Calculated properties

Formula & Space group & Functional & Result \\
\hline
MgHf5 & P-62m & DFT (r2SCAN) & volume of the unit cell 131.9 Å³; number of formula units Z 1 \\
MoPd2 & R-3m & DFT-PBEsol & volume of the unit cell (hexagonal axes, Z = 3) 132.7 Å³ \\
zinc-blende CdSe & F-43m & vdW-DF2 & volume of the unit cell (Z = 4) 258.4 Å³; volume per atom 32.30 Å³ \\
WN2 & P63/mmc & DFT-PBE & volume of the unit cell (6 atoms) 58.03 Å³; volume per atom 9.672 Å³ \\
La2Lu2Ge2O & I4/mmm & DFT-PBEsol & volume of the unit cell 316.5 Å³; number of atoms in the cell 14 \\
Li8GeO6 & P6_3cm & rigid-ion Morse (force field) & volume of the unit cell 287.5 Å³; number of formula units Z 2; volume per atom 9.583 Å³ \\
K2NaAsCl6 & Fm-3m & DFT-PBE & volume of the unit cell 1128 Å³; number of atoms in the cell 40 \\
KLu2Te6 & P4mm & r2SCAN+rVV10 & volume of the unit cell 276.9 Å³; number of formula units Z 1 \\
NiCu & Pmmn & MEAM (force field) & volume of the unit cell 45.44 Å³; number of formula units Z 2; volume per atom 11.36 Å³ \\
SrMg3Au3 & P63/m & DFT (r2SCAN) & volume of the unit cell 323.1 Å³; number of atoms in the cell 14 \\
Rb2Mn3Br8 & R-3m & r2SCAN+U+rVV10 & volume of the unit cell (hexagonal axes, Z = 3) 1279 Å³ \\
La4Ir2Se & R-3m & optB86b-vdW & volume of the unit cell (hexagonal axes) 621.8 Å³; number of atoms in the cell 21 \\
Ag2CdSnSeS3 & P1 & HSE06+D3 & volume of the unit cell (Z = 1) 195.5 Å³ \\
BaZnSn3 & I4mm & DFT (r2SCAN) & volume of the unit cell 287.5 Å³; number of formula units Z 2 \\
SrAg2SiTe4 & I222 & hybrid DFT (HSE06) & volume of the unit cell (Z = 2) 498.4 Å³; volume per atom 31.15 Å³ \\
Mo8CrW & P-1 & DFT (r2SCAN) & volume of the unit cell (Z = 1) 152.8 Å³ \\